Simulation summary

Calculations on rhombohedral Nb2Cr3Mn (R-3m, no. 166) with DFT (r2SCAN) yield a total magnetic moment of 2.71 μB per formula unit.